First-principles data

When TaSeCl (P21/m) is calculated with r²SCAN+rVV10, the first-neighbor distance r(Ta–Se) is 2.56 angstrom and the first-neighbor distance r(Ta–Cl) is 2.57 angstrom. When AgCu₃La₂As₄ (P4̄m2) is calculated with r2SCAN, the first-neighbor distance r(Cu–As) is 2.38 angstrom, the first-neighbor distance r(Ag–As) is 2.64 angstrom and the first-neighbor distance r(La–As) is 3.23 angstrom. We ran r2SCAN on AuCu₂Ti₃ (P4mm) and found that its first-neighbor distance r(Ti–Cu) is 2.62 angstrom, its first-neighbor distance r(Cu–Au) is 2.69 angstrom and its first-neighbor distance r(Ti–Au) is 2.71 angstrom. When Sn₅Ti₃S₁₂ (Pm) is calculated with r²SCAN+rVV10, the first-neighbor distance r(Ti–S) is 2.35 angstrom and the first-neighbor distance r(Sn–S) is 2.54 angstrom. We ran r²SCAN+U on PuUY₂O₈ (Pmmm) and found that its first-neighbor distance r(U–O) is 2.16 angstrom, its first-neighbor distance r(Pu–O) is 2.31 angstrom and its first-neighbor distance r(Y–O) is 2.31 angstrom. We ran r2SCAN on SnAg₆Mg (P4/mmm) and found that its closest Ag–Ag contact distance is 2.87 angstrom, its first-neighbor distance r(Ag–Sn) is 2.93 angstrom and its first-neighbor distance r(Mg–Ag) is 2.93 angstrom. When HfPbCl₆ (P3̄1c) is calculated with r²SCAN+rVV10, the first-neighbor distance r(Hf–Cl) is 2.46 angstrom and the first-neighbor distance r(Pb–Cl) is 2.87 angstrom. We ran r2SCAN on In₂GeS₄ (C2/m) and found that its first-neighbor distance r(In–S) is 2.56 angstrom and its first-neighbor distance r(Ge–S) is 2.70 angstrom. When Mn₃NiLi₃O₈ (P1̄) is calculated with r²SCAN+U, the first-neighbor distance r(Mn–O) is 1.90 angstrom, the first-neighbor distance r(Ni–O) is 2.03 angstrom and the first-neighbor distance r(Li–O) is 2.04 angstrom. We ran r²SCAN+rVV10 on C16H22Cl2N2O6PdS2 (P-1) and found that its first-neighbor distance r(N–Pd) is 2.02 angstrom and its first-neighbor distance r(Pd–Cl) is 2.31 angstrom. We ran r2SCAN on Al₃Ni₄Ti (P4/mmm) and found that its first-neighbor distance r(Ni–Al) is 2.51 angstrom and its first-neighbor distance r(Ti–Ni) is 2.51 angstrom. We ran r²SCAN+rVV10 on ScBaGe (P4/nmm) and found that its first-neighbor distance r(Sc–Ge) is 2.79 angstrom and its first-neighbor distance r(Ba–Ge) is 3.45 angstrom. We ran r2SCAN on Ga₄RuCa (Pmma) and found that its first-neighbor distance r(Ru–Ga) is 2.37 angstrom and its first-neighbor distance r(Ca–Ru) is 3.01 angstrom. We ran r2SCAN on Sr2MgGe2O7 (P-421m) and found that its first-neighbor distance r(Ge–O) is 1.73 angstrom, its first-neighbor distance r(Mg–O) is 1.94 angstrom and its first-neighbor distance r(Sr–O) is 2.57 angstrom. When Ni₉ScGe₂ (P4/mmm) is calculated with r2SCAN, the first-neighbor distance r(Ni–Ge) is 2.46 angstrom, the closest Ni–Ni contact distance is 2.48 angstrom and the first-neighbor distance r(Sc–Ni) is 2.54 angstrom. We ran r2SCAN on Co₂Si₃ (P4̄c2) and found that its first-neighbor distance r(Co–Si) is 2.22 angstrom. When C₁₆H₈Ag₂F₆N₂O₄ (C2/c) is calculated with r²SCAN+rVV10, the first-neighbor distance r(C–H) is 1.08 angstrom, the first-neighbor distance r(C–O) is 1.24 angstrom, the first-neighbor distance r(C–F) is 1.33 angstrom, the first-neighbor distance r(C–N) is 1.34 angstrom and the first-neighbor distance r(Ag–N) is 2.22 angstrom. When C₁₆H₂₄MnN₆O₁₀S₄ (P1̄) is calculated with r²SCAN+rVV10, the first-neighbor distance r(C–S) is 1.70 angstrom and the first-neighbor distance r(Mn–O) is 2.13 angstrom. We ran r2SCAN on ZnPt₂Sc₄ (R3̄m) and found that its first-neighbor distance r(Sc–Pt) is 2.77 angstrom and its first-neighbor distance r(Sc–Zn) is 2.86 angstrom. We ran r²SCAN+U on FeZr2F11 (Ibam) and found that its first-neighbor distance r(Fe–F) is 1.89 angstrom and its first-neighbor distance r(Zr–F) is 1.96 angstrom. We ran r2SCAN on Fe₉ZrY₂ (R3̄m) and found that its closest Fe–Fe contact distance is 2.44 angstrom, its first-neighbor distance r(Zr–Fe) is 2.94 angstrom and its first-neighbor distance r(Y–Fe) is 2.96 angstrom. When TiFeBa₂O₆ (P3m1) is calculated with r²SCAN+U, the first-neighbor distance r(Fe–O) is 1.89 angstrom, the first-neighbor distance r(Ti–O) is 1.90 angstrom and the first-neighbor distance r(Ba–O) is 2.81 angstrom. When CuBiNa₂F₈ (P1̄) is calculated with r²SCAN+U, the first-neighbor distance r(Cu–F) is 1.86 angstrom, the first-neighbor distance r(Bi–F) is 2.15 angstrom and the first-neighbor distance r(Na–F) is 2.28 angstrom. When calcium pyroniobate (P1̄) is calculated with r2SCAN, the first-neighbor distance r(Nb–O) is 1.82 angstrom and the first-neighbor distance r(Ca–O) is 2.32 angstrom.